Calculated properties

1. C10H12O4N2 (space group P-1): r²SCAN+rVV10 shear modulus 10.3 GPa, Young's modulus 26.9 GPa, Poisson ratio 0.30, density 1.57 g/cm³, hydrostatic bulk modulus 16.0 GPa, universal anisotropy index 13
2. Rh2ZnB (space group Cmcm), (110) surface, 5.6 Å film: HSE06 hybrid DFT calculated band gap 0.00 eV